When KCuRuF6 (space group C2, no. 5) is calculated with r2SCAN shifted to the HSE06 gap, the computed energy difference ΔE (absorption onset minus band gap) is 0.01 eV, the direct absorption onset at α = 10 μm⁻¹ is 2.26 eV and the α at 589 nm (direct transitions only) is 0.00 per μm.

When ordered Cs1.5Rb0.5MnCl4 (space group P-3m1, no. 164) is calculated with r2SCAN with spin–orbit coupling, the MCA constant is -0.051 MJ/m³ and the magnetocrystalline anisotropy energy is -0.078 meV per magnetic atom.

When ZrSnTaSe4Te2 (space group Cm, no. 8) is calculated with PET-OMAD-S (machine-learned potential), the cell volume per atom is 26.5 Å³ per atom.

We ran hybrid DFT (HSE06) on a vacant sulfur site in cubic spinel ZnAl2S4 (remark: further charges may be stable) and found that its (2+/0) CTL above the VBM is 2.13 eV and its (2+/0) CTL below the CBM is 1.30 eV.

We ran r2SCAN+rVV10 on Re2Os3Ag (space group P-6m2) and found that its magnetization M is 0.00 μ_B/atom.

We ran DFT (r2SCAN) on a (001)-oriented Mn2CoGe surface (space group Imm2, no. 44) (MnCo termination above MnGe) and found that its work function Φ is 4.03 eV.

When Ta2W2Cu (space group I4/mmm, no. 139) is calculated with MACE-MPA-0 (machine-learned potential) (remark: without LO-TO splitting), the highest phonon wavenumber at q = 0 (without LO–TO splitting) is 164 cm^-1.

We ran DFT (r2SCAN) on Mn2SnS4 (space group P2/m, no. 10) and found that its magnetization M is 1.17 μ_B/atom.

When the a-Sc0.6Ti0.4O1.7/MoS2 monolayer insulator-semiconductor interface is calculated with dielectric-dependent PBE0 (remark: a learned potential made the glass; this method failed its lab check), the computed electronic band gap of the insulating layer is 5.233 eV.

We ran DFT (r2SCAN) on La2Pt4As3P (space group P-4m2) and found that its electronic DOS at the Fermi energy is 0.27 per eV per atom.

When Cs2TaI5Cl (space group I4mm, no. 107) is calculated with r2SCAN+rVV10, the Néel temperature TN is 13 K, the magnetic transition temperature from mean-field theory (MFT) is 30 K, the asymptotic Curie temperature is -30 K and the magnon bandwidth W is 16 meV.

When Na3BiO(OH)4·2H2O (space group P-1) is calculated with r2SCAN shifted to the HSE06 gap with spin–orbit coupling, the long-wavelength index of refraction is 1.69, the high-frequency dielectric constant is 2.87, the refractive index at 589 nm is 1.72, the static electronic birefringence is 0.066, the refractive-index anisotropy at 589 nm is 0.079 and the reciprocal dispersive power is 31.

We ran r2SCAN+rVV10 with HSE06 band edges on a RuB2(001) [Pmmn] contact on NbO2(100) [I4_1/a] (remark: this method failed a lab check: a barrier's change between two metals on one substrate) and found that its n-type Schottky barrier height is 0.444 eV and its p-type Schottky barrier height is 1.07 eV.

When TiRuAl2 (space group F-43m, no. 216) (biaxially strained by +2.25% in the (111) plane, cell otherwise fixed) is calculated with DFT-PBEsol (remark: doubtful: the gap is so narrow that the bands may be inverted), the directionally averaged hole effective mass (harmonic mean) is 0.636 m_0.

We ran PET-OMat-S (machine-learned potential) on CeCoSi2 (space group Cmcm, no. 63) and found that its cell volume per atom is 16.8 Å³ per atom.

When black P (for T = 300 K) is calculated with r2SCAN+rVV10, the median velocity of phonons carrying heat along the best-conducting direction is 3.5 km/s and the median relaxation time of heat-carrying phonons along the highest-κ direction is 23 ps.

When a film of HfSiS(001) [P4/nmm] on BaSe(100) [Fm-3m] is calculated with r2SCAN+rVV10 (remark: this method failed a lab check: work of separation), the work of separation is 0.358 J m⁻².

When a native aluminum interstitial in tetragonal Al2S3 is calculated with DD-RSH-CAM, the (3+/+) CTL above the VBM is 2.26 eV and the (3+/+) CTL below the CBM is 0.81 eV.

When electron carriers in layered perovskite Ca3Ti2O7 is calculated with HSE06 with spin–orbit coupling, the thermopower at 600 K for a doping level of 1e+18 cm⁻³ is -644 uV/K, the thermopower at 600 K for a doping level of 1e+19 cm⁻³ is -446 uV/K, the thermopower at 600 K for a doping level of 1e+20 cm⁻³ is -249 uV/K and the thermopower at 600 K for a doping level of 1e+21 cm⁻³ is -69 uV/K.

We ran DFT (r2SCAN) on Hf3NiPt2GaAl2 (space group Amm2, no. 38) and found that its interband contribution to ε2 at 0.5 eV is 4.1, its interband contribution to ε2 at 0.75 eV is 9.8, its interband contribution to ε2 at 1 eV is 36, its interband contribution to ε2 at 1.25 eV is 37, its interband contribution to ε2 at 1.5 eV is 27 and its interband contribution to ε2 at 2 eV is 26.

When the (012) surface of Ba2Ga2Se5 (space group Pbca) is calculated with r2SCAN+rVV10, the surface energy per unit area is 0.59 J m⁻².

When amorphous Zr-Ta-P (31 at.% Ta and 6 at.% P, balance Zr) is calculated with DFT (r2SCAN) (remark: a learned potential made the glass), the dens. is 9.075 g/cc, the mean coordination number is 12.303, the average bond distance is 3.107 Å and the formation energy relative to the pure elements is -0.021 eV/atom.

When TmAlB4 (space group Pbam, no. 55) is calculated with DFT (r2SCAN), the lightness in the CIE L*a*b* color space is 73, the CIELAB red-green coordinate a* is 2, the yellowness (b*) is 4 and the CIELAB chroma C* is 4.

We ran r2SCAN+rVV10 on In3Te (space group I4/mmm, no. 139) and found that its In–In nearest-neighbor distance is 3.28 Å and its dNN(In–Te) is 3.29 Å.